Simulation summary

DD-RSH-CAM gives interstitial N in rock-salt YN in Fm-3m a (0/-1) charge transition level above the VBM of 0.82 eV and a (0/-1) charge transition level below the CBM of 0.27 eV.